Calculated properties

At the r2SCAN level, TiLa4O4Se4 [C2/m] shows a dNN(Ti–O) of 1.89 angstrom, a dNN(La–O) of 2.36 angstrom, a dNN(Ti–Se) of 2.68 angstrom and a dNN(La–Se) of 3.13 angstrom.

According to PBEsol, Zn2CsRbP2 [P-3m1] has a lowest Γ-point phonon frequency excluding acoustic modes (imaginary reported as negative) of 47.33 cm^-1.

According to r2SCAN+rVV10, Ir(111) on LaScO3(010) (orthorhombic perovskite structure) has an interface spacing of 2.06 angstrom.

At the r2SCAN+U level, NpCrCaO6 [P-31c] shows a magnetic moment on the chromium atom of 2.34 μB and a magnetic moment on the neptunium atom of 0.23 μB.